Computed values

Ta$_{3}$RuC$_{2}$ [P6$_{3}$/mmc] by PBEsol -> unit cell volume (12 atoms) 152.5 Å³